DFT results

compound & space group & method & result \\
\hline
Co$_9$AuSn$_2$ & P$\bar{3}$m1 & MACE-MPA-0 (machine-learned potential) & unit-cell volume (Z = 1) 155.7 Å³ \\
AuGaSTe & Cc & HSE & unit cell volume 430.4 Å³; number of formula units Z 4 \\